Simulation summary

1. NiO$_{12}$P$_{4}$Zn (C2/c): r2SCAN+U shear modulus 41.7 GPa, E-modulus 105 GPa, Poisson's coefficient ν 0.26, density 3.48 g/cm³, B 69.5 GPa, universal anisotropy index (5G_V/G$_{R}$ + K$_{V}$/K$_{R}$ − 6) 0.49
2. O$_{2}$Sc (C2/m), at 300 K: r2SCAN single-grain lattice thermal conductivity κ$_{l}$ (a axis, 100 nm grain) 18 W/m-K, phonon thermal conductivity in the b direction inside one 100 nm grain 17 W/m-K, phonon thermal conductivity in the c direction inside one 100 nm grain 15 W/m-K
3. Ca2ZnSi (P21/m): r2SCAN number of electrons in occupied 3d states per Zn atom 10, occupied Zn 3d band center relative to the Fermi level -7.42 eV, number of electrons in occupied 3p states per Si atom 4.4, occupied Si 3p band center relative to the Fermi level -1.84 eV
4. black P (Cmce): r2SCAN+rVV10 B$_{0}$ 35 GPa; vs experiment: bulk modulus 30 GPa (black)
5. Sc$_{2}$Si$_{2}$W (P4/mbm): r2SCAN shear modulus 102 GPa, E-modulus 246 GPa, Poisson's coefficient ν 0.21, density 6.43 g/cm³, B 137 GPa, universal anisotropy index (5G_V/G$_{R}$ + K$_{V}$/K$_{R}$ − 6) 0.26
6. Sm2CoScO6 (P21/c, no. 14), oxygen-site vacancy (VO), site 4e at 0.33 0.03 0.24: r2SCAN with HSE06 band edges (remark: further charges may be stable) number of unpaired electrons (q = +1) 1, number of unpaired electrons (q = 0) 0.00
7. polar orthorhombic HfO$_{2}$, diffusion of the $\mathrm{Mg_{Hf}}$-$\mathrm{v_{Hf}}$ complex, net charge -6: HSE06 (remark: The guest and the vacancy have formal charges of one sign, so they may repel, and be kept together only by the definition) migration barrier along [0 0 1] 2.44 eV
8. Ca$_{2}$O$_{8}$Ti$_{3}$ (C2/m): r2SCAN+U+rVV10 B$_{0}$ 144 GPa
9. AgZn (Fd$\bar{3}$m): HSE12 D(E) averaged from about 0.4 eV below to about 0.4 eV above E$_{F}$ 0.218 states/eV per atom
10. Ba$_{2}$F$_{6}$OSn (Cc), hole carriers: HSE06 with spin–orbit coupling (remark: The holes are so heavy that they may hop rather than move in bands, which the calculation assumes) maximum PF/τ at 300 K 6.6 ×10¹⁰ W/(m K² s), maximum PF/τ at 600 K 6.6 ×10¹⁰ W/(m K² s), maximum PF/τ at 900 K 5.9 ×10¹⁰ W/(m K² s)
11. trigonal SiO$_{2}$ (10$\bar{1}$0) on SiC (110) (F$\bar{4}$3m): r2SCAN+rVV10 smallest cross-interface atomic separation 1.51 Å
12. SrAg2Al3 (P6/mmm), on the lattice of SrPd2Al3: PBEsol lowest optical phonon frequency at Γ (imaginary shown as negative) 112.3 cm-1
13. InRuTh (C2/m): r2SCAN σ$_{abs}$/V for a small spherical nanoparticle in water at λ = 400–700 nm 13 μm²/μm³, σ$_{abs}$/V for a small spherical nanoparticle in water at λ = 700–1350 nm 5.5 μm²/μm³
14. ferroelectric P$_{2}$S$_{6}$Sn$_{2}$: r2SCAN maximum Pockels coefficient r$_{max}$ 29.6 pm/V, maximum n³r 467 pm/V, maximum electro-optic figure of merit n³r/ε (ε along the field) 16.9 pm/V
15. Ca$_{2}$CoLa$_{6}$Ru (Fm$\bar{3}$m): r2SCAN DOS at E$_{F}$ 1.05 per eV per atom
16. BeHgS$_{2}$ (Pna2$_{1}$), sulfur-on-mercury antisite defect ($\mathrm{S_{Hg}}$), in the growth that favours it most: r2SCAN with HSE06 band edges formation energy (E$_{F}$ = E$_{g}$/2) 1.86 eV
17. CoNaO$_{8}$S$_{2}$ (C2/m): r2SCAN+U shifted to the HSE06 gap refractive index along the c axis at 589 nm 1.94, principal refractive index at 589 nm (8° from b) 2.10, principal refractive index at 589 nm (axis close to the bc-plane normal) 2.15
18. Pt0.75Pd0.25Te2 (P-3m1), random alloy: r2SCAN+rVV10 E$_{mix}$ 1.0 meV/atom, ΔH$_{mix}$/[x(1 − x)] 0.017 eV per shared site, density 9.52 g/cm³, relative excess volume V^E/V$_{Vegard}$ 0.1 %
19. Ba$_{3}$Pd$_{3}$Zn (Cmcm): r2SCAN unscreened free-electron (Drude) plasma energy 2.34 eV, lowest of the three principal unscreened plasma energies 2.12 eV, lowest plasmon energy ħω_pl 6.83 eV, plasmonic FOM (−Re ε/Im ε) at 633 nm 0.06, solar absorptance of an opaque sample 48 %, luminous transmittance of a 10 nm thick film 38 %
20. F$_{5}$PdRu (P$\bar{1}$): r2SCAN computed E$_{gap}$ 0.00 eV
21. HfMg$_{3}$Sc$_{4}$ (P4/mmm): r2SCAN volume per atom 23.4 Å³ per atom
22. BiO$_{3}$Tl$_{3}$ (P2$_{1}$/m): r2SCAN+rVV10 formation energy relative to the convex hull 16 meV/atom, cohesive energy per atom 3.50 eV/atom, density 9.83 g/cm³, formation enthalpy with spin-orbit coupling -0.798 eV/atom
23. C$_{16}$H$_{28}$Cl$_{2}$F$_{6}$P$_{2}$Pd (P$\bar{1}$): r2SCAN+rVV10 average Bader charge of Pd 0.36 e, average Bader charge of C 0.03 e, average Bader charge of P 1.78 e, average Bader charge of H 0.03 e, average Bader charge of Cl -0.55 e, average Bader charge of F -0.67 e
24. tetragonal NbAs (101) on monoclinic BaBiO$_{3}$ (10$\bar{1}$): r2SCAN+rVV10 (remark: this method failed a lab check: work of separation) interface separation energy 3.19 J/m2